Calculated properties

[PET-MAD-S 1.6 (machine-learned potential)] rhombohedral Sn3GeC2Pb2 (space group R3m, no. 160): volume of the conventional unit cell (hexagonal axes) = 573.9 Å³, number of formula units Z = 3
[PBE] rhombohedral Zn2HfPbO6 (space group R3, no. 146): volume of the conventional unit cell (hexagonal axes, 30 atoms) = 369.7 Å³, volume per atom = 12.32 Å³
[r2SCAN] trigonal Sn2GeSi (space group P3m1, no. 156): volume of the conventional unit cell = 111.7 Å³, number of formula units Z = 1, volume per atom = 27.93 Å³
[r2SCAN] rhombohedral CsLi6NbO6 (space group R-3m, no. 166): volume of the conventional unit cell (hexagonal axes, Z = 3) = 441.4 Å³
[r2SCAN] corundum-type Ti2O3 (space group R-3c, no. 167): volume of the conventional unit cell (hexagonal axes) = 310.8 Å³, number of formula units Z = 6
[PBE] rhombohedral MnS (space group R-3m, no. 166): volume of the conventional unit cell (hexagonal axes) = 101.3 Å³, number of formula units Z = 3
[PBEsol] tetragonal MgMnO2 (space group P4/mmm, no. 123) (remark: not the ground state): volume of the conventional unit cell = 39.46 Å³, number of formula units Z = 1
[r2SCAN] tetragonal Ti2PtCu (space group P4/mmm, no. 123): volume of the conventional unit cell = 59.16 Å³, number of formula units Z = 1
[r2SCAN] tetragonal CaPd2Si2 (space group I4/mmm, no. 139): volume of the conventional unit cell (10 atoms) = 173.6 Å³
[HISS] orthorhombic AgCu2BiSe4 (space group Fmm2, no. 42): volume of the conventional unit cell = 796.2 Å³, number of atoms in the cell = 32, volume per atom = 24.88 Å³
[HSE06] rhombohedral In3O2 (space group R-3m, no. 166): volume of the conventional unit cell (hexagonal axes) = 284.5 Å³, number of atoms in the cell = 15, volume per atom = 18.97 Å³
[r2SCAN] hexagonal Zr4RuAlC2 (space group P-6m2, no. 187): volume of the conventional unit cell (8 atoms) = 131.8 Å³